formula & functional & Si 2p binding energy shift of the left atom [eV] & Si 2p binding energy shift of the right atom [eV] \\
\hline
H$_2$N–Si(μ-O)Si(O)(O)–CH$_3$ dimer subjected to +1.5% strain & r2SCAN ΔSCF with a full core hole & 1.46 & 3.02 \\